Simulation summary

1. HfGaSi (space group #63): DFT-r2SCAN hull distance 42 meV per atom, cohesive energy of the solid 5.15 eV/atom, electronic DOS g(EF) 0.36 per eV per atom, bare electronic specific heat coefficient γ 2.55 mJ/(mol K²), crystal density 9.07 g/cm³, formation energy with SOC -0.530 eV/atom
2. Sr2Cu6GaAl (space group #166): DFT-r2SCAN hull distance 92 meV per atom, cohesive energy of the solid 3.46 eV/atom, electronic DOS g(EF) 0.44 per eV per atom, bare electronic specific heat coefficient γ 10.4 mJ/(mol K²), crystal density 5.68 g/cm³
3. Mg5Pd6Sb (space group Cmmm): DFT-r2SCAN hull distance 7 meV per atom, cohesive energy of the solid 3.66 eV/atom, electronic DOS g(EF) 0.36 per eV per atom, bare electronic specific heat coefficient γ 10.3 mJ/(mol K²), crystal density 7.55 g/cm³, formation energy with SOC -0.678 eV/atom
4. RbGa7 (space group #166): DFT-r2SCAN hull distance 0.0 meV per atom, cohesive energy of the solid 2.73 eV/atom, electronic DOS g(EF) 0.20 per eV per atom, bare electronic specific heat coefficient γ 3.76 mJ/(mol K²), crystal density 5.30 g/cm³
5. ordered CaIn0.5Ga0.5 (space group #123): DFT-r2SCAN hull distance 49 meV per atom, cohesive energy of the solid 2.86 eV/atom, electronic DOS g(EF) 0.45 per eV per atom, bare electronic specific heat coefficient γ 2.14 mJ/(mol K²), crystal density 4.16 g/cm³
6. ZrRhZnAl (space group #216): DFT-r2SCAN hull distance 81 meV per atom, cohesive energy of the solid 4.74 eV/atom, electronic DOS g(EF) 0.27 per eV per atom, bare electronic specific heat coefficient γ 2.52 mJ/(mol K²), crystal density 7.51 g/cm³
7. VRe (space group #221): DFT-r2SCAN hull distance 0.0 meV per atom, cohesive energy of the solid 6.55 eV/atom, electronic DOS g(EF) 0.43 per eV per atom, bare electronic specific heat coefficient γ 2.04 mJ/(mol K²), crystal density 14.28 g/cm³, formation energy with SOC -0.421 eV/atom
8. Ac4ThP5 (space group I4/m): r2SCAN+rVV10 hull distance 9 meV per atom, cohesive energy of the solid 5.68 eV/atom, electronic DOS g(EF) 0.23 per eV per atom, bare electronic specific heat coefficient γ 5.3 mJ/(mol K²), crystal density 7.26 g/cm³, formation energy with SOC -1.738 eV/atom
9. Y8GaP3Se4 (space group #166): DFT-r2SCAN hull distance 18 meV per atom, cohesive energy of the solid 5.38 eV/atom, electronic DOS g(EF) 0.27 per eV per atom, bare electronic specific heat coefficient γ 10.2 mJ/(mol K²), crystal density 5.16 g/cm³
10. Ag3NiBr8 (space group C2/m): r2SCAN+U+rVV10 hull distance 25 meV per atom, electronic DOS g(EF) 0.48 per eV per atom, bare electronic specific heat coefficient γ 13.4 mJ/(mol K²), crystal density 5.36 g/cm³
11. MgGa6Al2 (space group #15): DFT-r2SCAN hull distance 90 meV per atom, cohesive energy of the solid 2.84 eV/atom, electronic DOS g(EF) 0.28 per eV per atom, bare electronic specific heat coefficient γ 5.94 mJ/(mol K²), crystal density 5.03 g/cm³
12. Li4MnBr6F (space group #216): r2SCAN+U+rVV10 hull distance 104 meV per atom, electronic DOS g(EF) 0.33 per eV per atom, bare electronic specific heat coefficient γ 9.2 mJ/(mol K²), crystal density 3.20 g/cm³
13. LaMo2Ge2C (space group #123): DFT-r2SCAN hull distance 11 meV per atom, cohesive energy of the solid 5.55 eV/atom, electronic DOS g(EF) 0.47 per eV per atom, bare electronic specific heat coefficient γ 6.72 mJ/(mol K²), crystal density 7.95 g/cm³
14. Mg2Ag3In (space group #65): DFT-r2SCAN hull distance 13 meV per atom, cohesive energy of the solid 2.57 eV/atom, electronic DOS g(EF) 0.23 per eV per atom, bare electronic specific heat coefficient γ 3.18 mJ/(mol K²), crystal density 7.27 g/cm³
15. Rb3NaU2Te6 (space group C2/m): r2SCAN+rVV10 hull distance 0.0 meV per atom, cohesive energy of the solid 3.76 eV/atom, electronic DOS g(EF) 0.19 per eV per atom, bare electronic specific heat coefficient γ 5.5 mJ/(mol K²), crystal density 5.55 g/cm³, formation energy with SOC -1.208 eV/atom
16. BaMg2AgSi (space group #107): DFT-r2SCAN hull distance 51 meV per atom, cohesive energy of the solid 2.92 eV/atom, electronic DOS g(EF) 0.41 per eV per atom, bare electronic specific heat coefficient γ 4.90 mJ/(mol K²), crystal density 4.23 g/cm³
17. Sc6RuGa2 (space group #189): DFT-r2SCAN hull distance 35 meV per atom, cohesive energy of the solid 4.51 eV/atom, electronic DOS g(EF) 0.69 per eV per atom, bare electronic specific heat coefficient γ 14.67 mJ/(mol K²), crystal density 4.54 g/cm³
18. TaFe2Pd (space group #123): DFT-r2SCAN hull distance 176 meV per atom, cohesive energy of the solid 5.37 eV/atom, electronic DOS g(EF) 0.46 per eV per atom, bare electronic specific heat coefficient γ 4.28 mJ/(mol K²), crystal density 12.13 g/cm³, formation energy with SOC -0.031 eV/atom
19. BaIn8 (space group #139): DFT-r2SCAN hull distance 88 meV per atom, cohesive energy of the solid 2.56 eV/atom, electronic DOS g(EF) 0.42 per eV per atom, bare electronic specific heat coefficient γ 8.82 mJ/(mol K²), crystal density 6.81 g/cm³
20. AgAu5Zn4 (space group #123): DFT-r2SCAN hull distance 8 meV per atom, cohesive energy of the solid 2.78 eV/atom, electronic DOS g(EF) 0.24 per eV per atom, bare electronic specific heat coefficient γ 5.6 mJ/(mol K²), crystal density 14.08 g/cm³, formation energy with SOC -0.201 eV/atom
21. Y5MgAu6 (space group Immm): DFT-r2SCAN hull distance 45 meV per atom, cohesive energy of the solid 4.44 eV/atom, electronic DOS g(EF) 0.55 per eV per atom, bare electronic specific heat coefficient γ 15.6 mJ/(mol K²), crystal density 10.23 g/cm³, formation energy with SOC -0.890 eV/atom
22. La2Sc2Mg15 (space group R-3m): DFT-r2SCAN hull distance 40 meV per atom, cohesive energy of the solid 2.24 eV/atom, electronic DOS g(EF) 0.67 per eV per atom, bare electronic specific heat coefficient γ 30.0 mJ/(mol K²), crystal density 2.54 g/cm³
23. Ag5Zn (space group #189): DFT-r2SCAN hull distance 13 meV per atom, cohesive energy of the solid 2.64 eV/atom, electronic DOS g(EF) 0.25 per eV per atom, bare electronic specific heat coefficient γ 3.60 mJ/(mol K²), crystal density 9.99 g/cm³
24. InTi5S8 (space group #12): DFT-r2SCAN hull distance 21 meV per atom, cohesive energy of the solid 5.03 eV/atom, electronic DOS g(EF) 0.41 per eV per atom, bare electronic specific heat coefficient γ 13.4 mJ/(mol K²), crystal density 3.85 g/cm³
25. PdCuGa6 (space group C2/m): DFT-r2SCAN hull distance 57 meV per atom, cohesive energy of the solid 3.28 eV/atom, electronic DOS g(EF) 0.32 per eV per atom, bare electronic specific heat coefficient γ 6.08 mJ/(mol K²), crystal density 7.25 g/cm³
26. AuCd-type MoPt: DFT-r2SCAN hull distance 0.0 meV per atom, cohesive energy of the solid 6.00 eV/atom, electronic DOS g(EF) 0.69 per eV per atom, bare electronic specific heat coefficient γ 3.26 mJ/(mol K²), crystal density 15.98 g/cm³, formation energy with SOC -0.344 eV/atom [lab value: MoPt (phase not stated): density = 15.7 g/cm³ (approximate)]
27. In2Se (indium(I) selenide) (space group #12): r2SCAN+rVV10 hull distance 55 meV per atom, cohesive energy of the solid 3.05 eV/atom, electronic DOS g(EF) 0.28 per eV per atom, bare electronic specific heat coefficient γ 1.95 mJ/(mol K²), crystal density 6.38 g/cm³ [lab value: In2Se (phase not stated): density = 6.17 g/cm³]
28. ScZr2Ru (space group #99): DFT-r2SCAN hull distance 45 meV per atom, cohesive energy of the solid 5.76 eV/atom, electronic DOS g(EF) 0.70 per eV per atom, bare electronic specific heat coefficient γ 6.56 mJ/(mol K²), crystal density 6.67 g/cm³
29. Co2HfTe3 (space group #11): r2SCAN+rVV10 hull distance 110 meV per atom, cohesive energy of the solid 4.46 eV/atom, electronic DOS g(EF) 0.34 per eV per atom, bare electronic specific heat coefficient γ 4.80 mJ/(mol K²), crystal density 7.69 g/cm³, formation energy with SOC -0.423 eV/atom
30. Ag2Ga10Sn (space group Fmmm): DFT-r2SCAN hull distance 172 meV per atom, cohesive energy of the solid 2.71 eV/atom, electronic DOS g(EF) 0.34 per eV per atom, bare electronic specific heat coefficient γ 10.4 mJ/(mol K²), crystal density 6.88 g/cm³, formation energy with SOC 0.170 eV/atom
31. Sc2RhIr (space group P4/mmm): DFT-r2SCAN hull distance 7 meV per atom, cohesive energy of the solid 6.26 eV/atom, electronic DOS g(EF) 0.26 per eV per atom, bare electronic specific heat coefficient γ 2.44 mJ/(mol K²), crystal density 9.66 g/cm³, formation energy with SOC -1.094 eV/atom
32. Hf4RhN2 (space group #63): DFT-r2SCAN hull distance 26 meV per atom, cohesive energy of the solid 7.19 eV/atom, electronic DOS g(EF) 0.39 per eV per atom, bare electronic specific heat coefficient γ 6.37 mJ/(mol K²), crystal density 13.4 g/cm³, formation energy with SOC -1.405 eV/atom